W<sub>2</sub>SSe<sub>3</sub>, 2D sheet by HSE06@PBE → calculated minimum direct energy gap 2.193 eV
Ag<sub>4</sub>SeTe (010) (Pc), 8.7 Å thick film by PBEsol+D3(BJ) → calculated minimum direct energy gap 0.575 eV